First-principles data

PET-OMat-S (machine-learned potential) gives tetragonal Rb2RuClBr5 [I4mm] a bulk modulus of 10 GPa. r²SCAN with HSE06 band edges predicts that N on O's site in SnGeO4 [I41md] (site 8b at 0 0.19 0.73, in the growth that favours it most) has a formation energy with Fermi level in mid gap of 2.54 eV. HSE06 predicts that orthorhombic VPtGa [Cmcm] (-3% uniaxial strain parallel to [010]) has a net magnetic moment of 0.0 μB per atom. r2SCAN gives orthorhombic CaTm2S4 [Pnma] a mean longitudinal polar phonon of 39 meV. HSE06 gives tetragonal WOCl4 [I4] a theoretical smallest direct gap of 2.978 eV. r²SCAN+rVV10 predicts that P63/mmc Ti2AlC(0001) on P42/mnm FeGa3(111) (remark: this method failed a lab check: work of separation) has a work of separation of 3.94 J/m². r2SCAN predicts that tetragonal Pd4Cu3Ge [I4/mmm] (remark: elastically unstable) has a density of 10.6 g/cm³. PBEsol predicts that Nb2GaC [R-3m] has an elastic Debye temperature of 450.1 K.